| compound | symmetry | method | result |
|---|---|---|---|
| bcc W | - | r2SCAN+D3 | unit cell volume 31.50 Å³; number of atoms in the cell 2 |
| Pt2ThSe4 | Cmmm | r2SCAN+rVV10 | unit cell volume 342.9 Å³; number of formula units Z 2 |
| Hf2CSe | P63/mmc | PET-MAD-S 1.6 (machine-learned potential) | unit cell volume 126.2 Å³; number of atoms in the cell 8; volume per atom 15.78 Å³ |
| Mg3NBi | Pm-3m | DFT-r2SCAN | unit cell volume 84.45 Å³; number of formula units Z 1 |
| Ba2Pt2ZnCd | C2/m | DFT-r2SCAN | unit cell volume (24 atoms) 658.9 Å³ |
| Li2CaSiO4 | I-42m | MACE-MPA-0 (machine-learned potential) | unit cell volume (16 atoms) 171.6 Å³ |
| Ba3Sr | Fm-3m | DFT-r2SCAN | unit cell volume 1003 Å³; number of atoms in the cell 16 |
| Cd5OTe4 | I-4m2 | DFT-PBEsol | unit cell volume 583.8 Å³; number of atoms in the cell 20 |